MACE-MPA-0 (machine-learned potential) predicts that Al2TaNbO8 [C2/m] has a cell volume of 255.8 Å³ and a number of atoms in the cell of 24.
DFT (PBEsol) gives trigonal IrRh5Ni3 [P31m, no. 157] a cell volume (Z = 1) of 114.1 Å³.
r²SCAN+rVV10 gives Rb3Pb2Br2Cl5 [I4/mmm] a cell volume of 877.2 Å³, a number of atoms in the cell of 24 and a volume per atom of 36.55 Å³.
r2SCAN meta-GGA gives BiMgS2Br [C2/m] a cell volume (20 atoms) of 481.6 Å³ and a volume per atom of 24.08 Å³.